r²SCAN run on HfNiCu (Cmcm) finished: shear modulus G = 67.8 GPa, Young's modulus = 179 GPa, Poisson coefficient = 0.32, calculated density = 11.6 g/cm³, bulk modulus B = 169 GPa, universal anisotropy index (5G_V/GR + KV/KR − 6) = 0.34
r2SCAN + spin-orbit coupling run on O6 Sc3 Y1 (P21/m), negative charge carriers (e⁻) finished: peak thermoelectric power factor per relaxation time at 300 K = 4.6 ×10¹⁰ W/(m K² s), peak thermoelectric power factor per relaxation time at 600 K = 11 ×10¹⁰ W/(m K² s), peak thermoelectric power factor per relaxation time at 900 K = 17 ×10¹⁰ W/(m K² s)
r2SCAN+rVV10 run on La4Bi2TeSe (P2/m) finished: maximum ρλ over the transport axes = 30.0 ×10⁻¹⁶ Ω m²
r2SCAN+rVV10 with HSE06 band edges run on F-43m ZnSe(110) on P-4m2 Ga2AsP(100) [zincblende (110)] (remark: not checked against measurements) finished: valence band offset of ZnSe with respect to Ga2AsP = -0.82 eV, conduction band offset of ZnSe with respect to Ga2AsP = -0.24 eV
r2SCAN+rVV10 run on amorphous Ti57Zr23Pb20 oxide (remark: a learned potential made the glass) finished: electronic contribution to the dielectric constant = 5.17, total static dielectric constant = 27.2
r2SCAN+rVV10 run on Rb2 S5 Th2 (Cmce), at 600 K finished: 3rd-order/2nd-order force ratio in percent for thermal displacements with classical statistics = 24, Γ_4ph as a percentage of Γ_total for heat-carrying phonons = 10, percentage contribution of tunneling to thermal conductivity = 23
r2SCAN+rVV10 run on Ga1 Hg1 Sb1 Te1 (R3m) finished: Ga-site Vzz = 2.58 ×10²¹ V/m², EFG asymmetry parameter η at the Ga site = 0.00, magnitude of the Ga quadrupole coupling constant = 10.7 MHz, Ga NQR frequency ν_NQR (highest line) = 5.33 MHz, Sb-site Vzz = -0.46 ×10²¹ V/m², EFG asymmetry parameter η at the Sb site = 0.00
r2SCAN + spin-orbit coupling run on Cu4 Li2 S3 (C2/m) finished: VB spin splitting = 0.00 meV, spin-splitting coefficient αVB = 0.00 eV Å, spin-splitting energy ΔE (CB) = 0.00 meV, conduction-band spin-splitting coefficient α = 0.00 eV Å
r2SCAN+rVV10 run on Rb2SrMgI6 (R-3) finished: I-site Vzz = 19.1 ×10²¹ V/m², EFG asymmetry parameter η at the I site = 0.05, magnitude of the I quadrupole coupling constant = 318 MHz, I NQR frequency ν_NQR (highest line) = 95.2 MHz
r²SCAN run on NaCdVO4 (Cmcm), (100) surface, ending in O over NaCdVO2, from the bulk band edges finished: surface electron affinity χ = 3.27 eV
r2SCAN+rVV10 run on WTeSe/HfS2 van der Waals heterostructure finished: binding energy per unit area = 15.8 meV/Å^2, d_interlayer = 3.40 Å, interfacial dipole step ΔV = -0.0845 eV
r²SCAN run on AgPt2S4 (P2/m) finished: elastic tensor component C44 = 28.9 GPa, elastic tensor component C55 = 22.5 GPa, elastic tensor component C66 = 34.5 GPa, elastic tensor component C15 = -1.7 GPa, elastic tensor component C25 = -2.3 GPa, elastic tensor component C35 = 2.4 GPa